DFT results

K3 La1 Te6 Th2 in C2/m / r2SCAN+rVV10 / atomic volume 36.5 Å³/atom
glassy O₀.₆Zn₀.₂Sn₀.₂, interstitial carbon, site-to-site average / HSE (remark: this method missed its lab check; a learned potential made the glass) / vertical transition level (-2 → -1) relative to the valence band maximum 1.64 eV / -2 → -1 charge transition level below the conduction band bottom, atoms fixed in the relaxed structure of charge state -2 0.88 eV
α-Bi₂Te₃ / r2SCAN+rVV10 / sliding barrier ΔE_slide 2.91 meV Å⁻² / interlayer sliding barrier (at the harder gap if there are two) 2.91 meV Å⁻²
Al1 Ga1 Mg6 Pd2 in Pmm2, uniaxially strained by +1% along [010] / r²SCAN / lattice constant a 4.509 Å / b-axis lattice constant 7.995 Å / c-axis length 5.314 Å / density 3.947 g/cm3 / average nearest-neighbor distance 2.605 Å / shortest Ga nearest-neighbour distance 2.497 Å
Ca1 P1 in P6̄2m / r²SCAN / bulk elastic modulus 56 GPa
η-carbide W₄Ni₂C / r²SCAN / density of states at the Fermi level with spin-orbit coupling 0.53 per eV per atom / cohesive energy per atom with spin-orbit coupling (SOC) 6.80 eV per atom
La3As2O7Br in P42/mnm / r²SCAN / ab-plane hole mass 1.0 m₀ / c-axis hole mass mh,c 3.8 m₀
Ge3Se2S in C2/m / r2SCAN + spin-orbit coupling (remark: The undoped crystal's own electrons and holes change the coefficient by 10 μV/K or more up to 10¹⁸ per cm³ at 300 K, up to 10¹⁹ at 600 K and up to 10¹⁹ at 900 K, and the second set's often at heavier doping and lower temperature too. Those values hang on the overlap, and on giving electrons and holes the same relaxation time. r2SCAN can close a real gap. HSE06 gives these bands a gap of 0.15 eV) / Seebeck coefficient α at 300 K without doping 61 μV/K / Seebeck coefficient α at 600 K without doping 49 μV/K / Seebeck coefficient α at 900 K without doping 43 μV/K